LiZrNbCu (space group Pmm2, No. 25) by MACE-MPA-0 (machine-learned potential) -> V/N 16.7 Å³ per atom
MgGa2Te4 (space group P-42m, No. 111), temperature: 300, carriers: electrons, doping: 19 by r2SCAN -> AMSET input high-frequency relative permittivity 7.9